DFT results

[r2SCAN meta-GGA] NaZnSb (P4/nmm): bulk elastic modulus = 34 GPa